Task: estimate the MS1 result for LiLuPtGe in F-43m (remark: doubtful: the gap is so narrow that the bands may be inverted).
Answer: electron effective mass m* 0.17 m₀

Task: estimate the r²SCAN+rVV10 result for Ra3Mg2As4 in C2/m.
Answer: electronic DOS at the Fermi energy 0.044 per eV per atom

Q: What does r²SCAN give for YHfIrO6 in P-31c?
A: The ΔH_f is -2.59 eV/atom.

Q: What does r²SCAN give for Cr5Mn in C2/m, no. 12?
A: The average Bader volume of Cr is 13.2 Å3 and the average Bader volume of Mn is 13.7 Å3.